Calculations on the (111) surface of Sc3AlO in Pm-3m (ending in half a plane of O over Sc3Al) with r2SCAN meta-GGA yield a change in distance of the outermost O atoms from the slab midplane on relaxation of -0.31 Å. With r2SCAN meta-GGA, we obtain for Pt3Au2In8 in Cmmm a number of 5d electrons per platinum atom in filled states of 9.1, a Pt 5d-band center vs. EF (occupied states) of -3.54 eV, a number of 5d electrons per gold atom in filled states of 9.6, an Au 5d-band center vs. EF (occupied states) of -5.47 eV, a number of 5s electrons per indium atom in filled states of 1.1 and an In 5s-band center vs. EF (occupied states) of -6.10 eV. With r2SCAN meta-GGA, we obtain for MgZrIrCu in F-43m a DOS at EF of 0.61 per eV per atom. With r2SCAN+U, we obtain for YBiNi2O6 in R3 a valence band effective density of states Nv at 300 K of 8.3e+20 cm^-3, a ΔE to next VB (same spin) of 0.10 eV and a depth of the opposite-spin valence-band top below the VBM of 0.06 eV. With r2SCAN meta-GGA, we obtain for Ca3CrN4 in Pnma a calculated smallest direct band-gap energy Eg,dir of 1.76 eV. With r2SCAN meta-GGA, we obtain for 3R-calcium digermanide a K0 of 57 GPa. Calculations on Cs2ZnF5 in P4/mmm ((001)-plane biaxial strain: -2%) with GGA-PBEsol yield a lowest Γ-point phonon frequency excluding acoustic modes (imaginary reported as negative) of 56.07 1/cm. With GGA-PBEsol, we obtain for La6IrO12 in R-3 (+3% biaxial strain in the (0001) plane, other dimensions held) a strong-absorption onset (α = 10 μm⁻¹) of 1.473 eV, a reflectance R at λ = 589 nm of 20.46 %, a refractive index at 589 nm of 1.895, a k at 589 nm of 1.072, a refractive index at 193 nm of 2.643 and a k at 193 nm of 1.239.